DFT results

Task: estimate the r2SCAN+rVV10 result for Fmmm Cs2P3(111) on P63/mmc InSe(0001).
Answer: work of separation 0.27 J/m2, smallest cross-interface atomic separation 3.63 Å and interface dipole -1.72 eV